Simulation summary

formula & symmetry & theory & cell volume (Z = 2) [Å³] & volume per atom [Å³] \\
\hline
SrMg2As2 & C2/m & PET-OMAD-S (machine-learned potential) & 245.5 & 24.55 \\